Calculated properties

Q: What does DFT-PBEsol give for Sr2Cu2MgO2Se2 (space group I4/mmm)?
A: The formation energy per atom is -1.72 eV/atom.

Task: estimate the r2SCAN+D4 result for a freestanding sheet of BiSbSeTe2 (space group R-3m) (1 layer).
Answer: formation energy per atom -0.22 eV/atom

Q: What does WC give for B2 TiPt (remark: doubtful: it includes the strain energy of another functional's geometry)?
A: The formation energy per atom is -0.77 eV/atom.

Task: estimate the DFT (r2SCAN) result for Ba3Cu2Al9 (space group Immm).
Answer: formation energy per atom -0.21 eV/atom

Q: What does r2SCAN+U+rVV10 give for Na2AgNiBr6 (space group P1)?
A: The formation energy per atom is -0.94 eV/atom.

Q: What does DFT (r2SCAN) give for La2CoGa10 (space group I4/mmm)?
A: The formation energy per atom is -0.50 eV/atom.

Q: What does r2SCAN+U give for Ca2TaVO6 (space group P2_1/m)?
A: The formation energy per atom is -3.23 eV/atom.

Task: estimate the DFT (r2SCAN) result for Sr4Pd3Sn (space group Pmm2).
Answer: formation energy per atom -0.61 eV/atom

Q: What does r2SCAN+U give for MoPO4 (space group Imma)?
A: The formation energy per atom is -2.32 eV/atom.

Q: What does DFT (r2SCAN) give for a configurationally random alloy of Zn0.5Cr0.5Pt3 (space group Pm-3m)?
A: The formation energy per atom is -0.36 eV/atom.

Q: What does r2SCAN+rVV10 give for NbMo2Se4S2 (space group R3m)?
A: The formation energy per atom is -0.91 eV/atom.

Task: estimate the r2SCAN+D4 result for Nb2PtTe7 (space group C2/m).
Answer: formation energy per atom -0.47 eV/atom

Q: What does DFT (r2SCAN) give for Sr3Rh6Bi5 (space group Pmmn)?
A: The formation energy per atom is -0.47 eV/atom.

Task: estimate the r2SCAN+rVV10 result for NbSe2Br2 (space group P-1).
Answer: formation energy per atom -0.90 eV/atom

Task: estimate the BLYP result for ErPdSb (space group F-43m).
Answer: formation energy per atom -1.08 eV/atom

Q: What does DFT (r2SCAN) give for MgPtSi (space group Pnma)?
A: The formation energy per atom is -0.77 eV/atom.

Task: estimate the MS0 result for Sr2YAgF8 (space group I4/mmm).
Answer: formation energy per atom -3.57 eV/atom

Q: What does SCAN give for titanium orthosilicate (space group Pmc2_1) (remark: doubtful: it includes the strain energy of another functional's geometry)?
A: The formation energy per atom is -3.08 eV/atom.

Task: estimate the DFT (r2SCAN) result for Li2ScPaSe4 (space group P2/m).
Answer: formation energy per atom -1.65 eV/atom

Task: estimate the SOGGA11 result for CaAlBiO (space group P6_3mc).
Answer: formation energy per atom -1.41 eV/atom

Task: estimate the PET-MAD-S 1.6 (machine-learned potential) result for a freestanding sheet of TaWMoSe6 (space group Cm) (1 layer) (remark: doubtful: it includes the strain energy of another functional's geometry).
Answer: formation energy per atom -0.76 eV/atom

In the lab, SnSe (Pnma) shows a formation enthalpy of -21.7 kcal/mol (298 K, hot-zone calorimetry).
Task: estimate the PBE+D3 result for α-stannous selenide.
Answer: formation energy per atom -0.46 eV/atom

Task: estimate the vdW-DF-C09 result for Ti5Ru3 (space group P4/mmm).
Answer: formation energy per atom -0.62 eV/atom

Task: estimate the RPBE result for EuIrGe3 (space group I4mm).
Answer: formation energy per atom -0.57 eV/atom

Task: estimate the DFT (LDA) result for Pb2HgSn3S6 (space group C2/m) (remark: doubtful: it includes the strain energy of another functional's geometry).
Answer: formation energy per atom -0.48 eV/atom

Task: estimate the hybrid DFT (HSE06) result for CrZn12 (space group Im-3) (remark: not the ground state; doubtful: it includes the strain energy of another functional's geometry).
Answer: formation energy per atom 0.09 eV/atom

Task: estimate the PET-OMAD-S (machine-learned potential) result for Ti6PtAl2 (space group P-62m).
Answer: formation energy per atom -0.41 eV/atom

Q: What does hybrid DFT (HSE06) give for La4Au2O (space group I4/mmm)?
A: The formation energy per atom is -1.29 eV/atom.

Q: What does DFT (r2SCAN) give for SrAu2Sn2 (space group P21/m)?
A: The formation energy per atom is -0.59 eV/atom.

Task: estimate the SOGGA result for eta-Ti3N2.
Answer: formation energy per atom -1.67 eV/atom

Q: What does TM give for AgNi2Ga (space group P4/mmm)?
A: The formation energy per atom is -0.14 eV/atom.

Q: What does r2SCAN+U give for MnTi(PO4)2 (space group P2_1/m)?
A: The formation energy per atom is -2.67 eV/atom.